Computed values

Formula  Space group  System  Functional  Mean isomer shift against CaSnO3 or SnO2 [mm/s]
SrMgSn3  I-4m2  119Sn Mössbauer spectrum  r²SCAN  2.37
La2RhSn4  #38  119Sn Mössbauer spectrum  r²SCAN  2.02
FePt12Sn3  P4/mmm  119Sn Mössbauer spectrum  r²SCAN  1.41
Sn2P  #63  119Sn Mössbauer spectrum  r²SCAN  2.66